r2SCAN meta-GGA predicts that IrSbP (space group P21/c) ((001) plane strained biaxially by +1.6%) has an E_strain of 11.07 meV per atom and a ⟨σ∥⟩ (tension positive) of 5.777 GPa.
optB86b-vdW gives SnS (space group Pnma) (under uniaxial strain of +2.4% in the [001] direction) an E_strain of 0.930 meV per atom and an applied uniaxial stress (σ > 0 for tension) of 0.521 GPa.
PET-OMAD-S (machine-learned potential) predicts that thoreaulite (Ta2SnO6) ((010) plane strained biaxially by -1.5%) has an E_strain of 3.298 meV per atom and a ⟨σ∥⟩ (tension positive) of -2.777 GPa.
PET-OMAD-S (machine-learned potential) gives PbB2SnO6 (space group R-3) (under uniaxial strain of +1% in the [0001] direction) an E_strain of 0.245 meV per atom and an applied uniaxial stress (σ > 0 for tension) of 0.691 GPa.
CHGNet 0.3.0 (machine-learned potential) predicts that WC-type NbN (space group P-6m2) (applied [1-100]–[0001] shear of +1.5%) has an E_strain of 0.473 meV per atom and a τ_shear of 0.956 GPa.
rigid-ion Morse (force field) gives Ba2TiSnO6 (space group Fm-3m) ((001) plane strained biaxially by -1.5%) an E_strain of 4.795 meV per atom and a ⟨σ∥⟩ (tension positive) of -3.934 GPa.
EAM (force field) predicts that MgZr3 (space group I4/mmm) ((001) plane strained biaxially by +0.75%) has an E_strain of 0.569 meV per atom and a ⟨σ∥⟩ (tension positive) of 0.520 GPa.
PET-OMAD-S (machine-learned potential) gives LiO (space group P-62m) (uniaxial [1-100] strain of +3%, laterally clamped) an E_strain of 3.422 meV per atom and an applied uniaxial stress (σ > 0 for tension) of 4.411 GPa.
MACE-MPA-0 (machine-learned potential) gives ZrGa2 (space group P6/mmm) (applied [0001]–[11-20] shear of +1.5%) an E_strain of 1.305 meV per atom and a τ_shear of 1.586 GPa.
SevenNet-l3i5 (machine-learned potential) predicts that ZrNb3Si2 (space group Fmm2) (+1% biaxial strain in the (010) plane) has an E_strain of 2.557 meV per atom and a ⟨σ∥⟩ (tension positive) of 2.342 GPa.
PET-OMat-S (machine-learned potential) gives Ta5Ru (space group Cmmm) (uniaxial [100] strain of +4.5%, laterally clamped) an E_strain of 27.55 meV per atom and an applied uniaxial stress (σ > 0 for tension) of 10.93 GPa.
DFT-LDA gives CsRbNaYCl6 (space group F-43m) ((001) plane strained biaxially by -1.6%) an E_strain of 3.738 meV per atom and a ⟨σ∥⟩ (tension positive) of -1.435 GPa.
r2SCAN+D3(BJ) gives ZrSn2S5Se (space group P3m1) ((0001) plane strained biaxially by -1.6%) an E_strain of 6.231 meV per atom and a ⟨σ∥⟩ (tension positive) of -2.730 GPa.
DFT (PBEsol) gives Cd4HgSeTe4 (space group I-4) (uniaxial [110] strain of +2.4%, laterally clamped) an E_strain of 3.595 meV per atom and an applied uniaxial stress (σ > 0 for tension) of 1.438 GPa.
PET-MAD-S 1.6+D3(BJ) (machine-learned potential) gives Cd3Zn3SeTe5 (space group P3m1) (under uniaxial strain of +2% in the [0001] direction) an E_strain of 2.692 meV per atom and an applied uniaxial stress (σ > 0 for tension) of 1.449 GPa.
SCC-DFTB (tight binding) predicts that 4H-Ag (space group P63/mmc) (under uniaxial strain of -2% in the [0001] direction) (remark: doubtful: the k-mesh, or the interpolation on it, may be too coarse) has an E_strain of 2.067 meV per atom and an applied uniaxial stress (σ > 0 for tension) of -1.428 GPa.
TM gives Pb4CdSTe4 (space group R-3m) (under uniaxial strain of +3% in the [1-100] direction) an E_strain of 3.521 meV per atom and an applied uniaxial stress (σ > 0 for tension) of 1.238 GPa.
DFT (PBEsol) predicts that InAsS (space group P21/m) (under uniaxial strain of +1.6% in the [100] direction) has an E_strain of 1.031 meV per atom and an applied uniaxial stress (σ > 0 for tension) of 0.986 GPa.
DFT-LDA gives 4H-SnS2 (space group P63mc) (+2% biaxial strain in the (0001) plane) an E_strain of 7.574 meV per atom and a ⟨σ∥⟩ (tension positive) of 2.693 GPa.
MACE-MPA-0 (machine-learned potential) predicts that Ti2P2O9 (space group P21/c) (uniaxial [010] strain of +1.6%, laterally clamped) has an E_strain of 1.238 meV per atom and an applied uniaxial stress (σ > 0 for tension) of 1.538 GPa.
PET-OMat-S (machine-learned potential) gives scheelite-type BaWO4 (ε_biax = +3% in the (001) plane, all other strains zero) an E_strain of 11.88 meV per atom and a ⟨σ∥⟩ (tension positive) of 3.259 GPa.
PET-MAD-S 1.6 (machine-learned potential) predicts that Ga2AlP2As (space group P3m1) ((0001) plane strained biaxially by +1.2%) has an E_strain of 3.169 meV per atom and a ⟨σ∥⟩ (tension positive) of 1.968 GPa.
MACE-MPA-0+D3(BJ) (machine-learned potential) gives CaBiSe2Br (space group C2/m) (+1.5% biaxial strain in the (001) plane, other dimensions held) an E_strain of 3.125 meV per atom and a ⟨σ∥⟩ (tension positive) of 1.098 GPa.
r2SCAN meta-GGA gives AgHg2GaTe4 (space group I-42m) ((001) plane strained biaxially by +2.4%) an E_strain of 4.712 meV per atom and a ⟨σ∥⟩ (tension positive) of 0.927 GPa.